Calculated properties

We ran r²SCAN+rVV10 on Sr₃ScAs₃ in Pnma and found that its cell volume is 825.2 Å³ and its number of atoms in the cell is 28.

We ran PET-OMAD-S (machine-learned potential) on SrPbSe₂ in P4/mmm and found that its cell volume is 116.5 Å³, its number of atoms in the cell is 4 and its volume per atom is 29.14 Å³.